half-Heusler SnIrTi
functional: DFT (r2SCAN)
magnon band width: 354 meV

MgZn2-type Ru2Sm
functional: DFT (r2SCAN)
magnon band width: 348 meV